[PBEsol + SOC] beta-WB (Cmcm): plasma frequency = 7.2 eV, rms Fermi velocity = 0.69 ×10⁶ m/s, sum of the spin-up and spin-down DOS at the Fermi energy = 0.42 per eV per atom, λ = 0.68, electron-phonon coupling parameter for transport = 0.72, phonon energy ħω where cumulative λtr(ω) reaches λtr/2 = 19 meV
[r2SCAN meta-GGA] trigonal Hf3ZrP4 (P3m1): N(EF) including spin-orbit coupling = 0.27 per eV per atom, cohesive energy with SOC = 6.12 eV atom⁻¹
[GGA-PBEsol] rhombohedral LiBiSSe (R3m): ΔHf = -0.76 eV atom⁻¹
[r2SCAN meta-GGA] tetragonal WNi9Ge2 (P4/mmm): electric field gradient Vzz at W = 9.68 ×10²¹ V/m², EFG asymmetry (W) = 0.00, electric field gradient Vzz at Ge = 1.04 ×10²¹ V/m², EFG asymmetry (Ge) = 0.00, magnitude of the Ge quadrupole coupling constant = 4.94 MHz, highest ν_NQR(Ge) = 0.823 MHz
[r2SCAN meta-GGA] monoclinic MgPt3Si2 (C2/m): atomic volume = 16.0 Å^3/atom
[HSE06 hybrid DFT] cubic Mg2YAg (F-43m): elastic stiffness constant C44 = 37.47 GPa, VRH Poisson's ratio = 0.290, polycrystalline longitudinal sound velocity = 4.335 km s⁻¹, polycrystalline transverse sound velocity = 2.357 km s⁻¹, Debye temperature (elastic) = 277.2 K
[r2SCAN+rVV10] tetragonal BaIn2Te4 (P4/nbm), at 600 K: upper cut-off frequency enclosing 50% of the integrated spectral thermal conductivity κ(ω) = 25 cm^-1, upper cut-off frequency enclosing 90% of the integrated spectral thermal conductivity κ(ω) = 76 cm^-1
[r2SCAN meta-GGA] WCo2Rh (Amm2): N(EF) including spin-orbit coupling = 0.52 per eV per atom, cohesive energy with SOC = 5.53 eV atom⁻¹
[r2SCAN meta-GGA] monoclinic Na2ZnAsH (P21/m): 3d-projected electron count per Zn site in the occupied bands = 10, normalized first moment of the occupied Zn 3d projected density of states about the VBM = -7.08 eV, 4s-projected electron count per As site in the occupied bands = 1.8, normalized first moment of the occupied As 4s projected density of states about the VBM = -10.24 eV, 4p-projected electron count per As site in the occupied bands = 4.8, normalized first moment of the occupied As 4p projected density of states about the VBM = -1.86 eV
[r2SCAN meta-GGA] a-ZnSnO (atomic ratio Zn:Sn:O = 20:20:60), Cl dopant on an O site (Cl(O)), mean over sites (remark: the same calculation in HSE06 failed its lab check; a learned potential made the glass; only 2 of 6 sites gave a value): E(+1/0) - E_VBM = 1.96 eV, E(0/-1) - E_VBM = 1.30 eV
[r2SCAN+rVV10] amorphous Y71Si29 oxide (remark: a learned potential made the glass): mean Born effective charge of oxygen = -2.15 e, mean Born effective charge of silicon = 3.11 e, mean Born effective charge of yttrium = 3.70 e
[r2SCAN meta-GGA] Sr4Zn3F14 (P-62m): E_above_hull = 6 meV per atom, E_coh = 4.67 eV atom⁻¹, theoretical density = 4.79 g/cm3